Q: What does r2SCAN+U give for RbTl2UI8 [P-1]?
A: The magnetic moment is 0.00 μB per formula unit.

Task: estimate the EV93 result for CoAs$_2$O$_6$ [P$\bar{3}$1m, #162] (remark: not the ground state).
Answer: magnetic moment 3.00 μB per formula unit

Q: What does DFT (LDA) give for CoIr$_5$ [P4/mmm, #123] (remark: another spin order may be lower)?
A: The magnetic moment is 1.29 μB per formula unit.

Task: estimate the DFT-r2SCAN result for La$_2$MnSiN$_4$ [P222$_1$, #17].
Answer: magnetic moment 0.00 μB per formula unit

Task: estimate the r2SCAN+rVV10 result for NaLi(HSO$_4$)$_2$ [P1, #1].
Answer: magnetic moment 0.00 μB per formula unit

Q: What does r2SCANh give for Rb$_2$NbOCl$_5$ [I4mm, #107]?
A: The magnetic moment is 0.00 μB per formula unit.

Task: estimate the r2SCAN+rVV10 result for SrAl2O4 [P21].
Answer: magnetic moment 0.00 μB per formula unit

Task: estimate the r2SCAN+rVV10 result for Ba$_2$SeCl$_2$ [P$\bar{4}$m2, #115].
Answer: magnetic moment 0.00 μB per formula unit

Task: estimate the DFT-r2SCAN result for Na$_3$Mn$_2$Ag$_2$O$_6$ [P$\bar{3}$1m, #162].
Answer: magnetic moment 0.00 μB per formula unit

Task: estimate the DFT-r2SCAN result for Ba$_2$CaAl [Imm2, #44].
Answer: magnetic moment 0.0 μB per formula unit

Task: estimate the DFT-PBEsol result for LuScCu$_4$O$_8$ [I$\bar{4}$, #82] (remark: another spin order may be lower).
Answer: magnetic moment 1.67 μB per formula unit

Q: What does optPBE-vdW give for Co$_2$Ni$_2$Cu [P$\bar{3}$m1, #164] (remark: other calculations of this phase find no net moment)?
A: The magnetic moment is 4.15 μB per formula unit.

Q: What does DFT (LDA) give for WV$_3$Se$_4$Te$_4$ [P3m1, #156] (remark: another spin order may be lower)?
A: The magnetic moment is 2.43 μB per formula unit.

Task: estimate the DFT-r2SCAN result for LaRh$_2$Al$_3$ [P6/mmm, #191].
Answer: magnetic moment 0.52 μB per formula unit

Task: estimate the DFT-PBEsol result for RbNdO$_2$ [R$\bar{3}$m, #166] (remark: other calculations of this phase find no net moment).
Answer: magnetic moment 3.0 μB per formula unit

Q: What does r2SCAN+rVV10 give for CsGaSnTe4 [I222]?
A: The magnetic moment is 0.00 μB per formula unit.

Q: What does r2SCAN+U give for MgFeO3 [R3]?
A: The magnetic moment is 4.0 μB per formula unit.

Q: What does r2SCAN+rVV10 give for ZrV3O8 [C2/m] (remark: another spin order may be lower)?
A: The magnetic moment is 3.0 μB per formula unit.

Task: estimate the DFT-r2SCAN result for Au$_2$AlO$_2$ [R$\bar{3}$m, #166].
Answer: magnetic moment 0.00 μB per formula unit

Q: What does DFT-r2SCAN give for Sr$_2$CuGe$_2$O$_7$ [P$\bar{4}$2$_1$m, #113]?
A: The magnetic moment is 0.00 μB per formula unit.

Q: What does r2SCAN+U give for LiNi3W4O16 [P-1]?
A: The magnetic moment is 5.00 μB per formula unit.

Task: estimate the DFT-PBEsol result for BaSrMn$_2$O$_6$ [P4/mmm, #123] (remark: not the ground state).
Answer: magnetic moment 6.0 μB per formula unit

Q: What does DFT-PBEsol give for CuCrS2 [R-3m]?
A: The magnetic moment is 0.00 μB per formula unit.

Q: What does DFT-r2SCAN give for Sc$_6$Nb$_2$C$_7$ [Fm$\bar{3}$m, #225]?
A: The magnetic moment is 0.90 μB per formula unit.

Task: estimate the DFT-PBE result for L12 ScIr3 [Pm-3m].
Answer: magnetic moment 0.00 μB per formula unit

Q: What does AM05 give for NiCu [Pmmn, #59]?
A: The magnetic moment is 0.26 μB per formula unit.

Q: What does r2SCAN+rVV10 give for Tl$_3$NpBr$_7$ [Cm, #8]?
A: The magnetic moment is 3.00 μB per formula unit.

Q: What does DFT-PBEsol give for Ru2Ge [P63/mmc] (remark: another spin order may be lower)?
A: The magnetic moment is 0.79 μB per formula unit.

Q: What does DFT-r2SCAN give for ZrNH [Pnma, #62]?
A: The magnetic moment is 0.00 μB per formula unit.

Task: estimate the DFT-HSE06 result for CuScBiCrO$_6$ [Cm, #8] (remark: another spin order may be lower).
Answer: magnetic moment 3.0 μB per formula unit

Q: What does DFT-r2SCAN give for Ni$_7$PdAl$_2$ [P4/m, #83]?
A: The magnetic moment is 3.19 μB per formula unit.

Task: estimate the r2SCAN+rVV10 result for AuPbSn [P6$_3$mc, #186].
Answer: magnetic moment 0.00 μB per formula unit